{"compound": "Zn2GaPN4", "space_group": "I-4", "method": "r2SCAN", "conventional cell volume (16 atoms) [Å³]": 169.7, "volume per atom [Å³]": 10.61}
{"compound": "BaAgAuGa2", "space_group": "Imm2", "method": "vdW-DF2", "conventional cell volume (Z = 2) [Å³]": 270.8}
{"compound": "rhombohedral BaMgAuZn", "space_group": "R3m", "method": "PBEsol", "conventional cell volume (hexagonal axes) [Å³]": 317.0, "number of formula units Z": 3}
{"compound": "orthorhombic SrAg5Ga7", "space_group": "Imm2", "method": "r2SCAN", "conventional cell volume (26 atoms) [Å³]": 483.6}
{"compound": "SrMg12", "space_group": "I4/mmm", "method": "r2SCAN", "conventional cell volume (Z = 2) [Å³]": 647.4, "volume per atom [Å³]": 24.90}
{"compound": "rhombohedral Nb2Cr3Mo", "space_group": "R-3m", "method": "PET-OMat-S (machine-learned potential)", "conventional cell volume (hexagonal axes) [Å³]": 267.3, "number of formula units Z": 3, "volume per atom [Å³]": 14.85}
{"compound": "tetragonal VTi2W3", "space_group": "P4/mmm", "method": "HSE06", "conventional cell volume [Å³]": 91.88, "number of atoms in the cell": 6}
{"compound": "Zn8S6TeSe", "space_group": "Pm", "method": "r2SCAN", "conventional cell volume [Å³]": 335.4, "number of atoms in the cell": 16, "volume per atom [Å³]": 20.96}
{"compound": "orthorhombic La4NiO8", "space_group": "Cmmm", "method": "PBEsol", "conventional cell volume (26 atoms) [Å³]": 349.2}
{"compound": "Cs2AgNbS4", "space_group": "Fddd", "method": "PET-OMat-S (machine-learned potential)", "conventional cell volume (Z = 8) [Å³]": 2201}
{"compound": "Ca3Ti2O7", "space_group": "Cmcm", "method": "r2SCAN", "conventional cell volume (48 atoms) [Å³]": 570.7}
{"compound": "trigonal Mg4VO5", "space_group": "P-3m1", "method": "r2SCAN+U", "conventional cell volume (10 atoms) [Å³]": 94.80}
{"compound": "triclinic CoPd2ZrO6", "space_group": "P-1", "method": "r2SCAN", "conventional cell volume (Z = 2) [Å³]": 226.6}
{"compound": "hexagonal Hf3Ir3B2As", "space_group": "P-6", "method": "r2SCAN", "conventional cell volume (9 atoms) [Å³]": 128.7}
{"compound": "rhombohedral RbNaO8Cl2", "space_group": "R3m", "method": "PBE+D3(BJ)", "conventional cell volume (hexagonal axes) [Å³]": 645.0, "number of atoms in the cell": 36}
{"compound": "trigonal NaTlAg2Te2", "space_group": "P-3m1", "method": "PET-OMAD-S (machine-learned potential)", "conventional cell volume [Å³]": 161.2, "number of atoms in the cell": 6}